DFT results

With HSE06, we obtain for Pd on Si's site next to interstitial H in diamond cubic Si in Fd-3m (remark: another spin is within 0.1 eV) a total magnetization for charge state q = -1 of 0 μ_B.
Calculations on ZnNi₅ in P-62m with r2SCAN yield a volume-normalised absorption cross-section of a small spherical particle in water over 400–700 nm of 18 μm²/μm³ and a volume-normalised absorption cross-section of a small spherical particle in water over 700–1350 nm of 3.7 μm²/μm³.